Simulation summary

Crystal, Space group, Functional, Result
K2SrZn2O4, C2/m, r2SCAN meta-GGA, electron density-of-states effective mass 0.44 m_e; N_c at 300 K 7.3e+18 cm⁻³; energy difference between the first and second conduction bands 2.78 eV; effective mass of a hole (m*_h) 6.3 m_e; m_h* (DOS) 12 m_e; effective valence band density of states (300 K) 1.1e+21 cm⁻³
Tl4Rb2O7, P-31m, r2SCAN meta-GGA, electron density-of-states effective mass 0.19 m_e; N_c at 300 K 2.1e+18 cm⁻³; energy difference between the first and second conduction bands 3.00 eV; effective mass of a hole (m*_h) 3.0 m_e; m_h* (DOS) 7.0 m_e; effective valence band density of states (300 K) 4.6e+20 cm⁻³
Sr2LaNbN4, Pmn21, r2SCAN meta-GGA, electron density-of-states effective mass 1.0 m_e; N_c at 300 K 2.5e+19 cm⁻³; energy difference between the first and second conduction bands 0.25 eV; effective mass of a hole (m*_h) 2.4 m_e; m_h* (DOS) 3.5 m_e; effective valence band density of states (300 K) 1.6e+20 cm⁻³
YCe2Rb3Te6, C2/m, r2SCAN+rVV10, electron density-of-states effective mass 21 m_e; N_c at 300 K 2.4e+21 cm⁻³; gap to the next-higher conduction band in the same spin channel 0.00 eV; m_h* (DOS) 29 m_e; effective valence band density of states (300 K) 3.9e+21 cm⁻³; energy offset ΔE to the next same-spin valence band 0.76 eV